{"formula": "Ag₃MnS₄", "sg": "I4̄2m, No. 121", "xc": "DFT-LDA", "remark": "doubtful: it includes the strain energy of another functional's geometry", "ΔHf [eV atom⁻¹]": -0.2}
{"formula": "VInSbF6", "sg": "P3", "xc": "HSE", "remark": "doubtful: it relaxed to a cell whose proportions differ from the given one's by over 8%", "ΔHf [eV atom⁻¹]": -2.5}
{"formula": "TlV2(P2O7)2", "sg": "P-1", "xc": "r2SCAN+U", "ΔHf [eV atom⁻¹]": -2.4}
{"formula": "InK₂Sb", "sg": "Pbcm, No. 57", "xc": "r2SCAN+rVV10", "ΔHf [eV atom⁻¹]": -0.5}
{"formula": "Co₃Fe₂Mn₂", "sg": "Cm, No. 8", "xc": "HSE", "remark": "doubtful: it includes the strain energy of another functional's geometry", "ΔHf [eV atom⁻¹]": 0.2}
{"formula": "Pd₃Mg₅", "sg": "I4/mcm, No. 140", "xc": "r²SCAN", "ΔHf [eV atom⁻¹]": -0.5}
{"formula": "La12Cu5Ga", "sg": "Immm", "xc": "r²SCAN", "ΔHf [eV atom⁻¹]": -0.1}
{"formula": "InNa₂", "sg": "C222₁, No. 20", "xc": "r²SCAN", "ΔHf [eV atom⁻¹]": -0.2}
{"formula": "AuCoBa₂N₂", "sg": "Pmmm, No. 47", "xc": "GGA-PBEsol", "ΔHf [eV atom⁻¹]": -0.4}
{"formula": "Ba2Ni2Zn", "sg": "R-3m", "xc": "r2SCAN+rVV10", "ΔHf [eV atom⁻¹]": -0.1}
{"formula": "Y2AuSi", "sg": "P21/m", "xc": "r²SCAN", "ΔHf [eV atom⁻¹]": -0.9}
{"formula": "wurtz-kesterite FeAg₂SiS₄", "xc": "r²SCAN", "ΔHf [eV atom⁻¹]": -0.5}
{"formula": "SnPtS4", "sg": "Imma", "xc": "r²SCAN", "ΔHf [eV atom⁻¹]": -0.5}
{"formula": "TlNa₂As", "sg": "P2₁/m, No. 11", "xc": "optPBE-vdW", "remark": "doubtful: it includes the strain energy of another functional's geometry", "ΔHf [eV atom⁻¹]": -0.3}
{"formula": "Ga₃Ce₃Ge₂O₁₀S₃", "sg": "P6̄2c, No. 190", "xc": "LAK", "ΔHf [eV atom⁻¹]": -2.4}